formula  space group  method  remark  result
Al₂SnO₄F₂  Pnma  r²SCAN  -  specific heat capacity at constant volume cV (T = 298 K) 0.578 J/(g K)
Sc₃Rh₂Pt  P4/mmm  HSE  doubtful  average DOS within approximately ±0.2 eV of the Fermi level 0.316 states/eV per atom
SrPt  Cmcm  r²SCAN  -  stiffness coefficient c44 33.1 GPa; stiffness coefficient c55 29.1 GPa; stiffness coefficient c66 25.9 GPa
Zr2Fe2Al  Cmmm  r²SCAN  -  EFG tensor eigenvalue Vzz for Zr -2.04 ×10²¹ V/m²; η of the EFG at Zr 0.80; Zr NQCC (absolute value) 8.69 MHz; highest-frequency Zr NQR line 2.37 MHz; EFG tensor eigenvalue Vzz for Fe 6.28 ×10²¹ V/m²; η of the EFG at Fe 0.99